## scandium osmium oxide (ScOsO₄) (P2₁/c, No. 14)
DFT-r2SCAN results
Neel temperature: 342 K
mean field temperature: 483 K
Curie Weiss temperature: -434 K
magnon bandwidth: 113 meV
fastest magnon speed: 48 km/s
slowest magnon speed: 24 km/s

## BiMnO₆SbSr (Pc, No. 7)
r2SCAN+U results
Neel temperature: 19 K
mean field temperature: 31 K
Curie Weiss temperature: -64 K
magnon bandwidth: 3.9 meV
fastest magnon speed: 2.5 km/s
slowest magnon speed: 0.91 km/s